Calculations on SrGeTe$_{2}$ (P4/mmm, #123) with r²SCAN+rVV10 yield a net magnetic moment of 0.00 μB/formula unit.